At the PET-MAD-S 1.6 (machine-learned potential) level, Br2 I4 Rb2 Th1 (No. 12) shows a volume of the conventional unit cell of 799.8 Å³ and a number of atoms in the cell of 18.